Calculated properties

* hexagonal Ba3Fe2RhO9 (P63mc): r2SCAN + SOC spin magnetisation 0.17 T
* mitscherlichite (K2CuCl4·2H2O): r2SCAN + SOC spin magnetisation 0.05 T
* tetragonal Mn4Ni15Zn (P4/mmm): r2SCAN + SOC spin magnetisation 1.22 T